{"formula": "RbCl", "sg": "Pm-3m", "xc": "SevenNet-0+D3(BJ) (machine-learned potential)", "unit-cell volume [Å³]": 60.69, "number of atoms in the cell": 2}
{"formula": "Rb3Pm2HoTe6", "sg": "C2/m", "xc": "r2SCAN+rVV10", "volume of the unit cell (Z = 2) [Å³]": 904.3}
{"formula": "BaPbHf2O6", "sg": "Cm", "xc": "MACE-MPA-0+D3(BJ) (machine-learned potential)", "conventional cell volume (20 atoms) [Å³]": 290.2}
{"formula": "KBeBr3", "sg": "Cmc21", "xc": "DFT-HSE06", "cell volume [Å³]": 652.4, "number of atoms in the cell": 20}
{"formula": "CdAg2SnS4", "sg": "I-4", "xc": "DFT-PBEsol", "conventional cell volume (Z = 2) [Å³]": 380.6, "volume per atom [Å³]": 23.79}
{"formula": "Cd3TeO5", "sg": "P3121", "xc": "r2SCAN+rVV10", "cell volume [Å³]": 765.2, "number of atoms in the cell": 54}
{"formula": "Ba4CaPdSi8B4O28", "sg": "Fmm2", "xc": "PBE0", "cell volume (184 atoms) [Å³]": 2449}
{"formula": "rutile HfO2", "xc": "DFT-PBE", "unit cell volume (Z = 2) [Å³]": 74.70}
{"formula": "Li2PbCl6", "sg": "R3", "xc": "r2SCAN+rVV10", "conventional cell volume (hexagonal axes, Z = 3) [Å³]": 609.9, "volume per atom [Å³]": 22.59}
{"formula": "La7Tl", "sg": "Fm-3m", "xc": "mBEEF", "cell volume [Å³]": 1064, "number of atoms in the cell": 32}
{"formula": "CrP", "sg": "I41md", "xc": "HSEsol", "unit cell volume (Z = 4) [Å³]": 91.92, "volume per atom [Å³]": 11.49}
{"formula": "TaRe", "sg": "Pm-3m", "xc": "DFT-r2SCAN", "volume of the conventional unit cell (Z = 1) [Å³]": 32.36}
{"formula": "Li2TaNbO6", "sg": "R3", "xc": "MACE-MPA-0 (machine-learned potential)", "unit cell volume (hexagonal axes) [Å³]": 329.3, "number of formula units Z": 3}
{"formula": "AgHg2GaSe4", "sg": "I-42m", "xc": "BLYP", "unit cell volume (Z = 2) [Å³]": 486.0}
{"formula": "TaIrRhIn", "sg": "I-4m2", "xc": "DFT (LDA)", "unit cell volume [Å³]": 124.8, "number of formula units Z": 2}
{"formula": "Zr3GaN", "sg": "Cmcm", "xc": "DFT-r2SCAN", "volume of the unit cell (Z = 4) [Å³]": 343.3, "volume per atom [Å³]": 17.17}
{"formula": "Sr2LaGa4", "sg": "Immm", "xc": "DFT-r2SCAN", "unit cell volume [Å³]": 391.0, "number of atoms in the cell": 14}
{"formula": "Al3Ge2", "sg": "P4/mbm", "xc": "MACE-MPA-0 (machine-learned potential)", "unit cell volume [Å³]": 178.6, "number of atoms in the cell": 10}
{"formula": "TiIrP", "sg": "F-43m", "xc": "vdW-DF3-opt2", "unit cell volume [Å³]": 192.2, "number of formula units Z": 4}
{"formula": "ZrPd4AuZn2", "sg": "R-3m", "xc": "PET-MAD-S 1.6 (machine-learned potential)", "unit-cell volume (hexagonal axes) [Å³]": 379.3, "number of atoms in the cell": 24}
{"formula": "SiGe", "sg": "Cm", "xc": "DFT-PBEsol", "volume of the unit cell (12 atoms) [Å³]": 257.4, "volume per atom [Å³]": 21.45}
{"formula": "Mn3Sn", "sg": "Pm-3m", "xc": "DFT-r2SCAN", "cell volume V (4 atoms) [Å³]": 67.84, "volume per atom [Å³]": 16.96}
{"formula": "Ga3O3(BO3)", "sg": "P63/m", "xc": "DFT-r2SCAN", "cell volume [Å³]": 202.6, "number of atoms in the cell": 20, "volume per atom [Å³]": 10.13}
{"formula": "Ca3IBr5", "sg": "Cmmm", "xc": "r2SCAN+rVV10", "cell volume [Å³]": 1237, "number of atoms in the cell": 36, "volume per atom [Å³]": 34.35}
{"formula": "HgCdSe2", "sg": "P3m1", "xc": "DFT-PBE", "cell volume [Å³]": 121.5, "number of formula units Z": 1, "volume per atom [Å³]": 30.37}
{"formula": "KPtTe", "sg": "Pmma", "xc": "r2SCAN+rVV10", "unit cell volume [Å³]": 185.2, "number of atoms in the cell": 6, "volume per atom [Å³]": 30.87}
{"formula": "PdS", "sg": "P42/mmc", "xc": "DFT-PBEsol", "volume of the unit cell (4 atoms) [Å³]": 73.51}
{"formula": "Cs2NaBiCl6", "sg": "Fm-3m", "xc": "HSEsol", "cell volume V (Z = 4) [Å³]": 1264}
{"formula": "Te2Se2O3", "sg": "C2", "xc": "r2SCAN+rVV10", "volume of the conventional unit cell (Z = 2) [Å³]": 284.1, "volume per atom [Å³]": 20.29}
{"formula": "Sc2Te3", "sg": "Fddd", "xc": "r2SCAN+rVV10", "unit-cell volume [Å³]": 2376, "number of formula units Z": 16}
{"formula": "PtAl4Si", "sg": "R-3m", "xc": "PET-OMAD-S (machine-learned potential)", "unit cell volume (hexagonal axes) [Å³]": 311.3, "number of atoms in the cell": 18, "volume per atom [Å³]": 17.30}
{"formula": "hexagonal diamond Si", "sg": "P63/mmc", "xc": "DFT-PBE", "volume of the unit cell (4 atoms) [Å³]": 82.02}